According to r²SCAN+U, PbCoPaO5 (C2/c) has a Néel temperature of 24 K, a mean-field critical temperature of 36 K, a Weiss temperature of -25 K, an energy width of the spin-wave spectrum of 5.2 meV, a highest magnon speed of 2.3 km s⁻¹ and a spin-wave velocity along the slowest direction of 1.4 km s⁻¹.
According to r²SCAN, trigonal HfTi3Al2 intermetallic (P-3m1) has a density of states at the Fermi level of 0.95 per eV per atom.
According to r²SCAN, orthorhombic Zr3Ga4 intermetallic (Immm) (+0.5% (001) biaxial strain) has a DOS within ~0.2 eV of E_F of 0.420 states/eV per atom, an energy difference ΔE with respect to the unstrained lattice of 0.665 meV per atom and a direction-averaged in-plane stress σ_ip (positive for tension) of 1.278 GPa.
At the BEEF-vdW level, orthorhombic RuSiTe4 (Pca21) (2/2 SL) shows a V/N of 25.7 A^3/atom.
At the SevenNet-0 (machine-learned potential) level, cubic SrGeF6 (Fm-3m) shows a K_0 of 51 GPa.
According to r²SCAN, tetragonal Ni3Cu intermetallic (I4/mmm) has an unscreened free-carrier plasma energy ħω_p of 5.57 eV, a lowest of the three principal unscreened plasma energies of 5.36 eV, a quasi-static Q_LSPR (−ε_1/ε_2) at 633 nm of 0.76, a fraction of incident sunlight absorbed by an opaque specimen of 27 %, a visible transmittance T_vis at a film thickness of 10 nm of 25 % and an average imaginary part of the interband relative permittivity (800–2500 nm) of 43.
According to r²SCAN, cubic niobium gallium nitride (Nb3Ga2N) (P4132) has an electric field gradient (EFG) V_zz at niobium nuclei of 10.3 ×10²¹ V/m², an asymmetry parameter of the electric field gradient at Nb of 0.63, an abs(C_Q) for Nb of 79.4 MHz, a Nb NQR frequency ν_NQR (highest line) of 12.8 MHz, an electric field gradient (EFG) V_zz at gallium nuclei of -4.89 ×10²¹ V/m² and an asymmetry parameter of the electric field gradient at Ga of 0.00.
At the HSE06 level, the complex formed by a substitutional Sb impurity at the Si site and H in an interstitial position in zinc blende SiGe (F-43m) (chemically ordered alloy) (remark: Sb_Si–H_i can rearrange into a lower defect) shows a metastable transition level ε(2+/1+) measured from the VBM of 0.49 eV and a metastable transition level ε(2+/1+) measured down from the CBM of 0.61 eV.
At the r²SCAN level, Li4Mn3HfS8 (R-3m) shows a Mn 3d projected DOS at the Fermi level (states/eV per Mn atom) of 0.56, a Hf 5d projected DOS at the Fermi level (states/eV per Hf atom) of 0.15 and a S 3p projected DOS at the Fermi level (states/eV per S atom) of 0.38.
At the r²SCAN level, orthorhombic Hf2TiIrAu2Al3 (Amm2) shows an elastic stiffness C11 of 238 GPa, an elastic stiffness C12 of 129 GPa, an elastic stiffness C13 of 127 GPa, an elastic stiffness C22 of 219 GPa, an elastic stiffness C23 of 112 GPa and an elastic stiffness C33 of 235 GPa.
According to r²SCAN+rVV10 shifted to the HSE06 gap, cubic potassium tantalum bromide (KTaBr6) (F-43m) has a static refractive index n(0) of 2.05, a high-frequency dielectric constant of 4.21, a refractive index at a wavelength of 589 nm of 2.23, an optical absorption edge at 1 μm⁻¹ (direct transitions only) of 2.83 eV, a calculated blueshift of the absorption onset from the bandgap of 0.12 eV and an optical absorption edge at 10 μm⁻¹ (direct transitions only) of 3.22 eV.
At the r²SCAN level, La2Pd3CuAs4 (P-4m2) shows a (ρλ)_max (worst transport axis) of 43.0 ×10⁻¹⁶ Ω m².
According to r²SCAN, tetragonal Zr5Fe4Rh intermetallic (P4/mmm) has a Zr 4d projected DOS at the Fermi level (states/eV per Zr atom) of 0.44, a Fe 3d projected DOS at the Fermi level (states/eV per Fe atom) of 0.85 and a Rh 4d projected DOS at the Fermi level (states/eV per Rh atom) of 0.38.
According to derived from AMSET without the carriers' screening of phonons (r²SCAN's bands fitted to HSE06's, with spin-orbit coupling), and from the phonons' Boltzmann equation (r²SCAN), orthorhombic AgCu2PSe4 (Pmn21) (temperature: 300) has a ZT_max (p-type, T = 600 K, κ_ph scaled from 300 K) of 1.40.
At the PET-OMat-S (machine-learned potential) level, Rh4AuCd3 (P4/mmm) shows a V/N of 16.7 A^3/atom.
According to HSE06 + spin-orbit coupling, conduction electrons in orthorhombic strontium yttrium aluminum oxide (SrYAl3O7) (Cmm2) has a highest power factor normalised by the relaxation time at 300 K of 2.8 ×10¹⁰ W/(m K² s), a highest power factor normalised by the relaxation time at 600 K of 7.6 ×10¹⁰ W/(m K² s) and a highest power factor normalised by the relaxation time at 900 K of 14 ×10¹⁰ W/(m K² s).